Crystal; Symmetry; System; experiment; Method; Remark; Result
Rh1 Ru1 Zr2; Fm-3m; -; -; PET-OMat-S (machine-learned potential); -; wavenumber of the lowest-lying optical phonon at the Brillouin zone centre (negative if imaginary) 121.5 cm⁻¹
TiNiSi-type MnCoGe; -; neutral Co-site vacancy, Co-rich conditions; -; r²SCAN; -; formation energy 0.89 eV
Hg(ClO4)2·6H2O; P-3m1; -; Hg(ClO4)2(H2O)6 (phase not stated): refractive index 1.511 (at 589 nm, in the basal plane), refractive index 1.509 (at 589 nm, along c); r2SCAN+rVV10 shifted to the HSE06 gap; -; "ordinary refractive index at 589 nm 1.59; refractive index along the c axis at 589 nm 1.57"
Ce1 Li2 N2; P-3m1; -; -; PET-OMat-S (machine-learned potential); -; ΔEf -1.04 eV per atom
Ag6 Ca1 Ge2; P4/mmm; -; -; MACE-MPA-0 (machine-learned potential); -; "stiffness matrix element C44 27.55 GPa; VRH Poisson's ratio 0.362; longitudinal sound speed in the polycrystalline material 3.496 km s⁻¹; polycrystalline shear wave velocity 1.627 km s⁻¹; θD from the mean sound velocity 202.0 K"
Au1 Ca1 Li1; Imm2; -; -; GGA-PBEsol; -; "density of states within about 0.2 eV of the Fermi energy 0.478 states/eV per atom; G_VRH 15.23 GPa; VRH Young's modulus 40.90 GPa; VRH Poisson's ratio 0.342; longitudinal sound speed in the polycrystalline material 3.166 km s⁻¹; polycrystalline shear wave velocity 1.550 km s⁻¹"
In2 Ir1 Mg4 Rh1; P-6m2; -; -; r²SCAN; -; "real part of the relative permittivity at 633 nm -1.8; dielectric loss factor ε″ at 633 nm wavelength 15"
hexagonal molybdenum disulfide (0001) contacted by cubic aluminum(111); -; -; Al on MoS2: Schottky barrier for electrons 7 meV (approximate, three layers thick, transistor contact); r2SCAN+rVV10 with HSE06 band edges; this method failed a lab check: a barrier's change between two metals on one substrate; "Ec − EF at the interface 0.475 eV; EF − Ev at the interface 0.971 eV"
Co3 Ga1 Ge2; P6/mmm; -; -; GGA-PBEsol; -; mean atomic volume 13.4 Å³/atom
Al1 Fe1 Se4 Sr1; P4/nbm; -; -; HSE; -; magnetic moment per atom 0.71 μB/atom
As0.75Bi1.25S3; Pnma; randomly mixed alloy; -; HSE; -; theoretical Eg 2.16 eV
Fe1 O6 Ru1 Sr1; P312; -; -; r2SCAN+U; -; theoretical direct band gap 0.53 eV